Calculated properties

compound; case; theory; remark; transition level (8+/4+) above E_v [eV]
m-HfO2; (S_O + Si_Hf) complex; DFT-r2SCAN; "the host may rearrange around S_O–Si_Hf(+8); S_O–Si_Hf(+8) may not be converged; S_O–Si_Hf(+4) has rearranged away from the named sites; a level of S_O–Si_Hf may be missing"; -0.11